DFT results

We ran HSE06 + SOC on holes in Ga2S3 [Cm] and found that its Seebeck coefficient (1e+18 cm⁻³ doping, 600 K) is 698 μV/K, its Seebeck coefficient (1e+19 cm⁻³ doping, 600 K) is 499 μV/K, its Seebeck coefficient (1e+20 cm⁻³ doping, 600 K) is 302 μV/K and its Seebeck coefficient (1e+21 cm⁻³ doping, 600 K) is 115 μV/K.
We ran HSE06 + SOC on electrons as charge carriers in Ag2 Ge1 Mg1 O4 [I4̄] and found that its Seebeck coefficient (1e+18 cm⁻³ doping, 600 K) is -444 μV/K, its Seebeck coefficient (1e+19 cm⁻³ doping, 600 K) is -250 μV/K and its Seebeck coefficient (1e+20 cm⁻³ doping, 600 K) is -92 μV/K.
When positive charge carriers (holes) in Cl1 Hg2 P3 [C2/c] is calculated with HSE06 + SOC, the Seebeck coefficient (1e+18 cm⁻³ doping, 600 K) is 590 μV/K, the Seebeck coefficient (1e+19 cm⁻³ doping, 600 K) is 392 μV/K, the Seebeck coefficient (1e+20 cm⁻³ doping, 600 K) is 206 μV/K and the Seebeck coefficient (1e+21 cm⁻³ doping, 600 K) is 82 μV/K.
When positive charge carriers (holes) in F1 K1 O2 Se1 [P2₁/m] is calculated with r²SCAN + SOC, the Seebeck coefficient (1e+18 cm⁻³ doping, 600 K) is 779 μV/K, the Seebeck coefficient (1e+19 cm⁻³ doping, 600 K) is 581 μV/K, the Seebeck coefficient (1e+20 cm⁻³ doping, 600 K) is 383 μV/K and the Seebeck coefficient (1e+21 cm⁻³ doping, 600 K) is 190 μV/K.
When electrons as charge carriers in F1 H1 Hg1 O1 [P2₁2₁2₁] is calculated with HSE06 + SOC, the Seebeck coefficient (1e+18 cm⁻³ doping, 600 K) is -505 μV/K, the Seebeck coefficient (1e+19 cm⁻³ doping, 600 K) is -309 μV/K and the Seebeck coefficient (1e+20 cm⁻³ doping, 600 K) is -132 μV/K.
We ran r²SCAN + SOC on electrons as charge carriers in K2 Ni3 S4 [Fddd] (remark: The undoped crystal's own electrons and holes change the coefficient by 10 μV/K or more up to 10¹⁹ per cm³ at 900 K, and the second set's often at heavier doping and lower temperature too. Those values hang on the gap, and on giving electrons and holes the same relaxation time. r2SCAN usually makes a gap too narrow. HSE06 gives these bands a gap of 2.20 eV) and found that its Seebeck coefficient (1e+18 cm⁻³ doping, 600 K) is -734 μV/K, its Seebeck coefficient (1e+19 cm⁻³ doping, 600 K) is -540 μV/K, its Seebeck coefficient (1e+20 cm⁻³ doping, 600 K) is -341 μV/K and its Seebeck coefficient (1e+21 cm⁻³ doping, 600 K) is -141 μV/K.
When electrons as charge carriers in K3 Si1 Te3 [C2/m] is calculated with r²SCAN + SOC, the Seebeck coefficient (1e+18 cm⁻³ doping, 600 K) is -590 μV/K, the Seebeck coefficient (1e+19 cm⁻³ doping, 600 K) is -392 μV/K, the Seebeck coefficient (1e+20 cm⁻³ doping, 600 K) is -205 μV/K and the Seebeck coefficient (1e+21 cm⁻³ doping, 600 K) is -58 μV/K.
When electrons in In(NH3)(NH2)F2 [P21/c] is calculated with HSE06 + SOC, the Seebeck coefficient (1e+18 cm⁻³ doping, 600 K) is -480 μV/K, the Seebeck coefficient (1e+19 cm⁻³ doping, 600 K) is -285 μV/K and the Seebeck coefficient (1e+20 cm⁻³ doping, 600 K) is -115 μV/K.
We ran HSE06 + SOC on positive charge carriers (holes) in Ag4 Sb2 Sr1 [R3̄m] and found that its Seebeck coefficient (1e+18 cm⁻³ doping, 600 K) is -27 μV/K, its Seebeck coefficient (1e+19 cm⁻³ doping, 600 K) is -27 μV/K, its Seebeck coefficient (1e+20 cm⁻³ doping, 600 K) is -24 μV/K and its Seebeck coefficient (1e+21 cm⁻³ doping, 600 K) is 17 μV/K.
We ran r²SCAN + SOC on holes in K3YV2O8 [P-3m1] and found that its Seebeck coefficient (1e+18 cm⁻³ doping, 600 K) is 823 μV/K, its Seebeck coefficient (1e+19 cm⁻³ doping, 600 K) is 624 μV/K, its Seebeck coefficient (1e+20 cm⁻³ doping, 600 K) is 426 μV/K and its Seebeck coefficient (1e+21 cm⁻³ doping, 600 K) is 227 μV/K.
We ran r²SCAN + SOC on electrons in Cs5Nb2S4Cl9 [Immm] (remark: The electrons are so heavy that they may hop rather than move in bands, which the calculation assumes) and found that its Seebeck coefficient (1e+18 cm⁻³ doping, 600 K) is -730 μV/K, its Seebeck coefficient (1e+19 cm⁻³ doping, 600 K) is -532 μV/K, its Seebeck coefficient (1e+20 cm⁻³ doping, 600 K) is -332 μV/K and its Seebeck coefficient (1e+21 cm⁻³ doping, 600 K) is -118 μV/K.
We ran r²SCAN + SOC on positive charge carriers (holes) in As2 O8 Zn3 [P2₁/c] and found that its Seebeck coefficient (1e+18 cm⁻³ doping, 600 K) is 716 μV/K, its Seebeck coefficient (1e+19 cm⁻³ doping, 600 K) is 518 μV/K, its Seebeck coefficient (1e+20 cm⁻³ doping, 600 K) is 321 μV/K and its Seebeck coefficient (1e+21 cm⁻³ doping, 600 K) is 138 μV/K.